First-principles data

Crystal	Symmetry	Functional	Result
trigonal BaMnCr2O8 (barium manganese chromium oxide)	P-3m1, no. 164	r2SCAN+U	distance between the nearest chromium and oxygen atoms 1.63 Å; distance between the nearest manganese and oxygen atoms 2.10 Å; distance between the nearest barium and oxygen atoms 2.80 Å
orthorhombic YVS3 (yttrium vanadium sulfide)	Pnma, no. 62	r2SCAN	distance between the nearest vanadium and sulfur atoms 2.42 Å; distance between the nearest yttrium and sulfur atoms 2.72 Å
orthorhombic Sr-Ag-In compound Sr2Ag5In4	Fmmm, no. 69	r2SCAN	distance between the nearest silver and indium atoms 2.81 Å; distance between the nearest strontium and indium atoms 3.43 Å
hexagonal ordered Mg7Ga0.5Al0.5	P-6m2, no. 187	r2SCAN	shortest Mg–Mg distance 3.08 Å; distance between the nearest magnesium and gallium atoms 3.10 Å; distance between the nearest magnesium and aluminum atoms 3.11 Å
hexagonal Ce-Ni compound CeNi3	P63/mmc, no. 194	r2SCAN	shortest Ni–Ni distance 2.43 Å; distance between the nearest cerium and nickel atoms 2.82 Å
Pd5SnP	P4/mmm	r2SCAN	distance between the nearest palladium and phosphorus atoms 2.43 Å; distance between the nearest palladium and tin atoms 2.80 Å
Th2SbON	I-4m2	r2SCAN	distance between the nearest thorium and nitrogen atoms 2.37 Å; distance between the nearest thorium and oxygen atoms 2.37 Å; distance between the nearest thorium and antimony atoms 3.50 Å
cubic Li-Hf-Pt-In compound LiHfPtIn	F-43m, no. 216	r2SCAN	distance between the nearest hafnium and platinum atoms 2.80 Å; distance between the nearest lithium and hafnium atoms 2.80 Å; distance between the nearest platinum and indium atoms 2.80 Å
ZrZnGe	P4/nmm	r2SCAN	distance between the nearest zinc and germanium atoms 2.65 Å; distance between the nearest zirconium and germanium atoms 2.75 Å
orthorhombic Ti-Ni-Pd compound Ti2NiPd	Pmm2, no. 25	r2SCAN	distance between the nearest titanium and palladium atoms 2.63 Å; distance between the nearest titanium and nickel atoms 2.65 Å
orthorhombic LaMn2AmO6 (lanthanum manganese americium oxide)	Pmc21, no. 26	r2SCAN+U	distance between the nearest manganese and oxygen atoms 1.92 Å; distance between the nearest americium and oxygen atoms 2.35 Å; distance between the nearest lanthanum and oxygen atoms 2.42 Å
C14H12CaN2O10	P-1	r2SCAN+rVV10	distance between the nearest oxygen and hydrogen atoms 0.96 Å; distance between the nearest carbon and hydrogen atoms 1.08 Å; distance between the nearest oxygen and nitrogen atoms 1.22 Å; distance between the nearest carbon and oxygen atoms 1.25 Å; shortest C–C distance 1.39 Å; distance between the nearest calcium and oxygen atoms 2.33 Å
La2MnTaN5	Cmc21	r2SCAN	distance between the nearest manganese and nitrogen atoms 1.77 Å; distance between the nearest tantalum and nitrogen atoms 1.90 Å; distance between the nearest lanthanum and nitrogen atoms 2.52 Å
tetragonal Mn-Pd-Sn compound MnPd12Sn3	P4/mmm, no. 123	r2SCAN	distance between the nearest manganese and palladium atoms 2.76 Å; shortest Pd–Pd distance 2.76 Å; distance between the nearest palladium and tin atoms 2.80 Å
orthorhombic Ba-Ir-Pt-Au compound Ba8IrPt2Au	Cmmm, no. 65	r2SCAN	distance between the nearest barium and iridium atoms 3.06 Å; distance between the nearest barium and platinum atoms 3.12 Å; distance between the nearest barium and gold atoms 3.27 Å
cubic Mn-In compound MnIn4	Im-3m, no. 229	r2SCAN	distance between the nearest manganese and indium atoms 2.70 Å
MoMn4Al	F-43m	r2SCAN	shortest Mn–Mn distance 2.41 Å; distance between the nearest manganese and aluminum atoms 2.84 Å; distance between the nearest molybdenum and manganese atoms 2.84 Å
monoclinic NaMn3O8 (sodium manganese oxide)	C2/m, no. 12	r2SCAN+U	distance between the nearest manganese and oxygen atoms 1.59 Å; distance between the nearest sodium and oxygen atoms 2.39 Å
monoclinic CsRb2AsBr6	P21/c, no. 14	r2SCAN+rVV10	distance between the nearest arsenic and bromine atoms 2.65 Å; distance between the nearest rubidium and bromine atoms 3.34 Å; distance between the nearest cesium and bromine atoms 3.47 Å
monoclinic Bi7Ta3O18 (bismuth tantalum oxide)	C2/m, no. 12	r2SCAN	distance between the nearest tantalum and oxygen atoms 1.90 Å; distance between the nearest bismuth and oxygen atoms 2.05 Å
trigonal Sr3Pd6Bi2Sb (strontium palladium bismuth antimonide)	P-3m1, no. 164	r2SCAN	distance between the nearest palladium and antimony atoms 2.65 Å; distance between the nearest palladium and bismuth atoms 2.75 Å; distance between the nearest strontium and palladium atoms 3.11 Å
orthorhombic Hf-Au-Zn compound Hf4AuZn3	Pmm2, no. 25	r2SCAN	shortest Zn–Zn distance 2.55 Å; distance between the nearest gold and zinc atoms 2.61 Å; distance between the nearest hafnium and zinc atoms 2.82 Å
tetragonal Pt5InP (platinum indium phosphide)	P4/mmm, no. 123	r2SCAN	distance between the nearest platinum and phosphorus atoms 2.44 Å; distance between the nearest platinum and indium atoms 2.80 Å
Ti2MnPdSb2	R3m	r2SCAN	distance between the nearest titanium and manganese atoms 2.56 Å; distance between the nearest manganese and antimony atoms 2.60 Å; distance between the nearest titanium and palladium atoms 2.66 Å